Task: estimate the HSE06 with spin–orbit coupling result for hexagonal SrCuP (P6₃/mmc).
Answer: thermoelectric power of the undoped crystal parallel to the a axis at 300 K 236 μV K⁻¹, thermoelectric power of the undoped crystal parallel to the a axis at 600 K 144 μV K⁻¹, thermoelectric power of the undoped crystal parallel to the a axis at 900 K 112 μV K⁻¹, undoped c-axis Seebeck coefficient at 300 K 161 μV K⁻¹, undoped c-axis Seebeck coefficient at 600 K 42 μV K⁻¹ and undoped c-axis Seebeck coefficient at 900 K -16 μV K⁻¹

Q: What does HSE06 with spin–orbit coupling give for antiperovskite Mg₃BiN?
A: The thermoelectric power of the undoped crystal at 600 K is -66 μV K⁻¹ and the thermoelectric power of the undoped crystal at 900 K is -84 μV K⁻¹.

Task: estimate the HSE06 with spin–orbit coupling result for monoclinic Ca₂LaAgSe₄ (P2/m).
Answer: thermoelectric power of the undoped crystal at 900 K -496 μV K⁻¹

Task: estimate the r2SCAN with spin–orbit coupling result for Ca5Ga2As6 (Pbam) (remark: The undoped crystal's own electrons and holes change the coefficient by 10 μV/K or more up to 10¹⁹ per cm³ at 600 K and up to 10²⁰ at 900 K, and the second set's often at heavier doping and lower temperature too. Those values, of which some even have their sign reversed, hang on the gap, and on giving electrons and holes the same relaxation time. r2SCAN usually makes a gap too narrow. HSE06 gives these bands a gap of 0.69 eV).
Answer: undoped c-axis Seebeck coefficient at 600 K 49 μV K⁻¹ and undoped c-axis Seebeck coefficient at 900 K 49 μV K⁻¹

Q: What does r2SCAN with spin–orbit coupling give for monoclinic BaAl₂As₂ (P2₁/c) (remark: The undoped crystal's own electrons and holes change the coefficient by 10 μV/K or more up to 10¹⁸ per cm³ at 900 K, and the second set's often at heavier doping and lower temperature too. Those values hang on the gap, and on giving electrons and holes the same relaxation time. r2SCAN usually makes a gap too narrow. HSE06 gives these bands a gap of 1.51 eV)?
A: The thermoelectric power of the undoped crystal at 600 K is -236 μV K⁻¹ and the thermoelectric power of the undoped crystal at 900 K is -171 μV K⁻¹.

Q: What does r2SCAN with spin–orbit coupling give for Zr2Pd2InSb (I-42d) (remark: The undoped crystal's own electrons and holes change the coefficient by 10 μV/K or more up to 10¹⁹ per cm³ at 600 K and up to 10²⁰ at 900 K, and the second set's often at heavier doping and lower temperature too. Those values, of which some even have their sign reversed, hang on the gap, and on giving electrons and holes the same relaxation time. HSE06 gives these bands a gap of 0.63 eV)?
A: The thermoelectric power of the undoped crystal parallel to the a axis at 300 K is -252 μV K⁻¹, the thermoelectric power of the undoped crystal parallel to the a axis at 600 K is -137 μV K⁻¹, the thermoelectric power of the undoped crystal parallel to the a axis at 900 K is -116 μV K⁻¹, the undoped c-axis Seebeck coefficient at 300 K is -430 μV K⁻¹, the undoped c-axis Seebeck coefficient at 600 K is -304 μV K⁻¹ and the undoped c-axis Seebeck coefficient at 900 K is -251 μV K⁻¹.

Task: estimate the HSE06 with spin–orbit coupling result for orthorhombic Ba₃P₄ (Fdd2).
Answer: thermoelectric power of the undoped crystal at 600 K -284 μV K⁻¹ and thermoelectric power of the undoped crystal at 900 K -308 μV K⁻¹

Q: What does HSE06 with spin–orbit coupling give for tetragonal AgIn₅Te₈ (P4̄2m)?
A: The thermoelectric power of the undoped crystal parallel to the a axis at 600 K is -472 μV K⁻¹, the thermoelectric power of the undoped crystal parallel to the a axis at 900 K is -336 μV K⁻¹, the undoped c-axis Seebeck coefficient at 600 K is -618 μV K⁻¹ and the undoped c-axis Seebeck coefficient at 900 K is -501 μV K⁻¹.

Q: What does HSE06 with spin–orbit coupling give for rhombohedral Zr₃Al₄C₆ (R3̄m)?
A: The thermoelectric power of the undoped crystal at 600 K is -1 μV K⁻¹ and the thermoelectric power of the undoped crystal at 900 K is -1 μV K⁻¹.

Q: What does HSE06 with spin–orbit coupling give for monoclinic RhBi₂?
A: The intrinsic thermopower along the third most conductive direction at 300 K is 61 μV K⁻¹, the intrinsic thermopower along the third most conductive direction at 600 K is 15 μV K⁻¹ and the intrinsic thermopower along the third most conductive direction at 900 K is -22 μV K⁻¹.

Task: estimate the HSE06 with spin–orbit coupling result for CuPtAsS2 (Cmc21).
Answer: thermoelectric power of the undoped crystal parallel to the a axis at 300 K 138 μV K⁻¹, thermoelectric power of the undoped crystal parallel to the a axis at 600 K 78 μV K⁻¹, thermoelectric power of the undoped crystal parallel to the a axis at 900 K 42 μV K⁻¹, S_b (undoped, 300 K) -308 μV K⁻¹, S_b (undoped, 600 K) -182 μV K⁻¹ and S_b (undoped, 900 K) -121 μV K⁻¹

Q: What does r2SCAN with spin–orbit coupling give for monoclinic Sb₂S₃ (P2₁/m) (remark: The undoped crystal's own electrons and holes change the coefficient by 10 μV/K or more up to 10¹⁸ per cm³ at 900 K, and the second set's often at heavier doping and lower temperature too. Those values hang on the gap, and on giving electrons and holes the same relaxation time. r2SCAN usually makes a gap too narrow)?
A: The Seebeck coefficient α (undoped, direction of maximum σ, T = 600 K) is 33 μV K⁻¹, the Seebeck coefficient α (undoped, direction of maximum σ, T = 900 K) is -34 μV K⁻¹, the intrinsic thermopower along the second most conductive direction at 600 K is -300 μV K⁻¹, the intrinsic thermopower along the second most conductive direction at 900 K is -127 μV K⁻¹, the intrinsic thermopower along the third most conductive direction at 600 K is -588 μV K⁻¹ and the intrinsic thermopower along the third most conductive direction at 900 K is -405 μV K⁻¹.

Q: What does r2SCAN with spin–orbit coupling give for tetragonal MgHg₂Cd₂Te₅ (I4̄m2) (remark: The undoped crystal's own electrons and holes change the coefficient by 10 μV/K or more up to 10¹⁸ per cm³ at 600 K and up to 10¹⁹ at 900 K, and the second set's often at heavier doping and lower temperature too. Those values, of which some even have their sign reversed, hang on the gap, and on giving electrons and holes the same relaxation time. r2SCAN usually makes a gap too narrow. HSE06 gives these bands a gap of 0.77 eV)?
A: The thermoelectric power of the undoped crystal parallel to the a axis at 300 K is -594 μV K⁻¹, the thermoelectric power of the undoped crystal parallel to the a axis at 600 K is -288 μV K⁻¹, the thermoelectric power of the undoped crystal parallel to the a axis at 900 K is -186 μV K⁻¹, the undoped c-axis Seebeck coefficient at 300 K is -681 μV K⁻¹, the undoped c-axis Seebeck coefficient at 600 K is -375 μV K⁻¹ and the undoped c-axis Seebeck coefficient at 900 K is -270 μV K⁻¹.

Task: estimate the r2SCAN with spin–orbit coupling result for monoclinic HgCd₂Te₃ (Cc) (remark: The undoped crystal's own electrons and holes change the coefficient by 10 μV/K or more up to 10¹⁸ per cm³ at 600 K and up to 10¹⁹ at 900 K, and the second set's often at heavier doping and lower temperature too. Those values, of which some even have their sign reversed, hang on the gap, and on giving electrons and holes the same relaxation time. r2SCAN usually makes a gap too narrow. HSE06 gives these bands a gap of 0.72 eV).
Answer: Seebeck coefficient α (undoped, direction of maximum σ, T = 300 K) -506 μV K⁻¹, Seebeck coefficient α (undoped, direction of maximum σ, T = 600 K) -247 μV K⁻¹, Seebeck coefficient α (undoped, direction of maximum σ, T = 900 K) -165 μV K⁻¹, intrinsic thermopower along the second most conductive direction at 300 K -506 μV K⁻¹, intrinsic thermopower along the second most conductive direction at 600 K -246 μV K⁻¹ and intrinsic thermopower along the second most conductive direction at 900 K -163 μV K⁻¹

Q: What does r2SCAN with spin–orbit coupling give for rhombohedral PtSe₂ (R3̄m) (remark: The undoped crystal's own electrons and holes change the coefficient by 10 μV/K or more up to 10¹⁹ per cm³ at 600 K and up to 10²⁰ at 900 K, and the second set's often at heavier doping and lower temperature too. Those values, of which some even have their sign reversed, hang on the gap, and on giving electrons and holes the same relaxation time. r2SCAN usually makes a gap too narrow. HSE06 gives these bands a gap of 0.76 eV)?
A: The thermoelectric power of the undoped crystal parallel to the a axis at 300 K is -564 μV K⁻¹, the thermoelectric power of the undoped crystal parallel to the a axis at 600 K is -290 μV K⁻¹, the thermoelectric power of the undoped crystal parallel to the a axis at 900 K is -204 μV K⁻¹, the undoped c-axis Seebeck coefficient at 600 K is -159 μV K⁻¹ and the undoped c-axis Seebeck coefficient at 900 K is -166 μV K⁻¹.

Q: What does r2SCAN with spin–orbit coupling give for monoclinic SrCuInS₃ (P2₁/m) (remark: The undoped crystal's own electrons and holes change the coefficient by 10 μV/K or more up to 10¹⁸ per cm³ at 900 K, and the second set's often at heavier doping and lower temperature too. Those values hang on the gap, and on giving electrons and holes the same relaxation time. r2SCAN usually makes a gap too narrow. HSE06 gives these bands a gap of 1.67 eV)?
A: The thermoelectric power of the undoped crystal at 600 K is -425 μV K⁻¹ and the thermoelectric power of the undoped crystal at 900 K is -230 μV K⁻¹.

Q: What does HSE06 with spin–orbit coupling give for tetragonal Th₂AlH₄ (I4/mcm)?
A: The thermoelectric power of the undoped crystal parallel to the a axis at 300 K is 1 μV K⁻¹, the thermoelectric power of the undoped crystal parallel to the a axis at 600 K is 0 μV K⁻¹, the thermoelectric power of the undoped crystal parallel to the a axis at 900 K is -1 μV K⁻¹, the undoped c-axis Seebeck coefficient at 300 K is 8 μV K⁻¹, the undoped c-axis Seebeck coefficient at 600 K is 15 μV K⁻¹ and the undoped c-axis Seebeck coefficient at 900 K is 17 μV K⁻¹.

Task: estimate the r2SCAN with spin–orbit coupling result for monoclinic AgAuCl₄ (C2/c) (remark: The undoped crystal's own electrons and holes change the coefficient by 10 μV/K or more up to 10¹⁸ per cm³ at 600 K and up to 10¹⁹ at 900 K, and the second set's often at heavier doping and lower temperature too. Those values, of which some even have their sign reversed, hang on the gap, and on giving electrons and holes the same relaxation time. r2SCAN usually makes a gap too narrow. HSE06 gives these bands a gap of 1.83 eV).
Answer: Seebeck coefficient α (undoped, direction of maximum σ, T = 600 K) -480 μV K⁻¹, Seebeck coefficient α (undoped, direction of maximum σ, T = 900 K) -364 μV K⁻¹, intrinsic thermopower along the second most conductive direction at 600 K -285 μV K⁻¹, intrinsic thermopower along the second most conductive direction at 900 K -173 μV K⁻¹, intrinsic thermopower along the third most conductive direction at 600 K 268 μV K⁻¹ and intrinsic thermopower along the third most conductive direction at 900 K 156 μV K⁻¹

Q: What does HSE06 with spin–orbit coupling give for orthorhombic Ag₅SbS₄ (Cmc2₁)?
A: The thermoelectric power of the undoped crystal at 900 K is -551 μV K⁻¹.

Task: estimate the r2SCAN with spin–orbit coupling result for SrSe2 (I4/mcm) (remark: The undoped crystal's own electrons and holes change the coefficient by 10 μV/K or more up to 10¹⁸ per cm³ at 900 K, and the second set's often at heavier doping and lower temperature too. Those values hang on the gap, and on giving electrons and holes the same relaxation time. r2SCAN usually makes a gap too narrow. HSE06 gives these bands a gap of 1.47 eV).
Answer: thermoelectric power of the undoped crystal at 600 K -74 μV K⁻¹ and thermoelectric power of the undoped crystal at 900 K -64 μV K⁻¹

Task: estimate the HSE06 with spin–orbit coupling result for Hf2ZrNiPd3As4 (Pm).
Answer: Seebeck coefficient α (undoped, direction of maximum σ, T = 300 K) 5 μV K⁻¹, Seebeck coefficient α (undoped, direction of maximum σ, T = 600 K) 9 μV K⁻¹, Seebeck coefficient α (undoped, direction of maximum σ, T = 900 K) 15 μV K⁻¹, intrinsic thermopower along the second most conductive direction at 300 K -4 μV K⁻¹, intrinsic thermopower along the second most conductive direction at 600 K -9 μV K⁻¹ and intrinsic thermopower along the second most conductive direction at 900 K -13 μV K⁻¹

Q: What does r2SCAN with spin–orbit coupling give for tetragonal Ga₄Sb₃As (I4̄2m) (remark: The undoped crystal's own electrons and holes change the coefficient by 10 μV/K or more up to 10¹⁸ per cm³ at 600 K and up to 10¹⁹ at 900 K, and the second set's often at heavier doping and lower temperature too. Those values, of which some even have their sign reversed, hang on the gap, and on giving electrons and holes the same relaxation time. r2SCAN usually makes a gap too narrow. HSE06 gives these bands a gap of 0.73 eV)?
A: The thermoelectric power of the undoped crystal at 300 K is -417 μV K⁻¹, the thermoelectric power of the undoped crystal at 600 K is -207 μV K⁻¹ and the thermoelectric power of the undoped crystal at 900 K is -151 μV K⁻¹.

Task: estimate the r2SCAN with spin–orbit coupling result for bulk Janus 2H-MoSeS (remark: The undoped crystal's own electrons and holes change the coefficient by 10 μV/K or more up to 10¹⁸ per cm³ at 900 K, and the second set's often at heavier doping and lower temperature too. Those values hang on the gap, and on giving electrons and holes the same relaxation time. r2SCAN usually makes a gap too narrow. HSE06 gives these bands a gap of 1.35 eV).
Answer: thermoelectric power of the undoped crystal at 600 K -137 μV K⁻¹ and thermoelectric power of the undoped crystal at 900 K -79 μV K⁻¹

Task: estimate the r2SCAN with spin–orbit coupling result for monoclinic Ca₂GaGeN (P2₁/m) (remark: The undoped crystal's own electrons and holes change the coefficient by 10 μV/K or more up to 10¹⁹ per cm³ at 300 K, up to 10¹⁹ at 600 K and up to 10²⁰ at 900 K, and the second set's often at heavier doping and lower temperature too. Those values hang on the gap, and on giving electrons and holes the same relaxation time. r2SCAN usually makes a gap too narrow. HSE06 gives these bands a gap of 0.42 eV).
Answer: thermoelectric power of the undoped crystal at 300 K 116 μV K⁻¹, thermoelectric power of the undoped crystal at 600 K 90 μV K⁻¹ and thermoelectric power of the undoped crystal at 900 K 89 μV K⁻¹

Task: estimate the r2SCAN with spin–orbit coupling result for rhombohedral ScInS₂ (R3̄m) (remark: The undoped crystal's own electrons and holes change the coefficient by 10 μV/K or more up to 10¹⁸ per cm³ at 600 K and up to 10¹⁹ at 900 K, and the second set's often at heavier doping and lower temperature too. Those values hang on the gap, and on giving electrons and holes the same relaxation time. r2SCAN usually makes a gap too narrow. HSE06 gives these bands a gap of 0.82 eV).
Answer: thermoelectric power of the undoped crystal parallel to the a axis at 600 K -65 μV K⁻¹, thermoelectric power of the undoped crystal parallel to the a axis at 900 K -84 μV K⁻¹, undoped c-axis Seebeck coefficient at 300 K 769 μV K⁻¹, undoped c-axis Seebeck coefficient at 600 K 430 μV K⁻¹ and undoped c-axis Seebeck coefficient at 900 K 323 μV K⁻¹

Task: estimate the r2SCAN with spin–orbit coupling result for tetragonal Ru₂Si₃ (remark: The undoped crystal's own electrons and holes change the coefficient by 10 μV/K or more up to 10¹⁸ per cm³ at 600 K and up to 10¹⁹ at 900 K, and the second set's often at heavier doping and lower temperature too. Those values hang on the gap, and on giving electrons and holes the same relaxation time. HSE06 gives these bands a gap of 0.87 eV).
Answer: thermoelectric power of the undoped crystal at 300 K 487 μV K⁻¹, thermoelectric power of the undoped crystal at 600 K 232 μV K⁻¹ and thermoelectric power of the undoped crystal at 900 K 126 μV K⁻¹

Q: What does r2SCAN with spin–orbit coupling give for tetragonal Ga₂Te₃ (I4₁md) (remark: The undoped crystal's own electrons and holes change the coefficient by 10 μV/K or more up to 10¹⁸ per cm³ at 900 K, and the second set's often at heavier doping and lower temperature too. Those values hang on the gap, and on giving electrons and holes the same relaxation time. r2SCAN usually makes a gap too narrow. HSE06 gives these bands a gap of 1.41 eV)?
A: The thermoelectric power of the undoped crystal parallel to the a axis at 600 K is 2 μV K⁻¹, the thermoelectric power of the undoped crystal parallel to the a axis at 900 K is 7 μV K⁻¹, the undoped c-axis Seebeck coefficient at 600 K is -502 μV K⁻¹ and the undoped c-axis Seebeck coefficient at 900 K is -312 μV K⁻¹.

Q: What does HSE06 with spin–orbit coupling give for orthorhombic YNbPd₂Sn₂ (Pmn2₁)?
A: The undoped c-axis Seebeck coefficient at 300 K is -417 μV K⁻¹, the undoped c-axis Seebeck coefficient at 600 K is -273 μV K⁻¹ and the undoped c-axis Seebeck coefficient at 900 K is -202 μV K⁻¹.

Task: estimate the r2SCAN with spin–orbit coupling result for orthorhombic CaPdP₂O₇ (Imma) (remark: The undoped crystal's own electrons and holes change the coefficient by 10 μV/K or more up to 10¹⁸ per cm³ at 600 K and up to 10¹⁹ at 900 K, and the second set's often at heavier doping and lower temperature too. Those values hang on the gap, and on giving electrons and holes the same relaxation time. r2SCAN usually makes a gap too narrow. HSE06 gives these bands a gap of 2.38 eV).
Answer: thermoelectric power of the undoped crystal parallel to the a axis at 600 K 652 μV K⁻¹, thermoelectric power of the undoped crystal parallel to the a axis at 900 K 470 μV K⁻¹, S_b (undoped, 600 K) -789 μV K⁻¹, S_b (undoped, 900 K) -573 μV K⁻¹, undoped c-axis Seebeck coefficient at 600 K -763 μV K⁻¹ and undoped c-axis Seebeck coefficient at 900 K -546 μV K⁻¹

Task: estimate the r2SCAN with spin–orbit coupling result for hexagonal K₂Se₂ (P6̄2m) (remark: The undoped crystal's own electrons and holes change the coefficient by 10 μV/K or more up to 10¹⁹ per cm³ at 900 K, and the second set's often at heavier doping and lower temperature too. Those values, of which some even have their sign reversed, hang on the gap, and on giving electrons and holes the same relaxation time. r2SCAN usually makes a gap too narrow. HSE06 gives these bands a gap of 1.54 eV).
Answer: thermoelectric power of the undoped crystal at 600 K -616 μV K⁻¹ and thermoelectric power of the undoped crystal at 900 K -484 μV K⁻¹

Task: estimate the r2SCAN with spin–orbit coupling result for CdZnTe2 (P-4m2).
Answer: thermoelectric power of the undoped crystal parallel to the a axis at 600 K -666 μV K⁻¹, thermoelectric power of the undoped crystal parallel to the a axis at 900 K -436 μV K⁻¹, undoped c-axis Seebeck coefficient at 600 K -661 μV K⁻¹ and undoped c-axis Seebeck coefficient at 900 K -419 μV K⁻¹

Q: What does HSE06 with spin–orbit coupling give for β-SnS (Cmcm)?
A: The undoped c-axis Seebeck coefficient at 300 K is 909 μV K⁻¹, the undoped c-axis Seebeck coefficient at 600 K is 540 μV K⁻¹ and the undoped c-axis Seebeck coefficient at 900 K is 409 μV K⁻¹.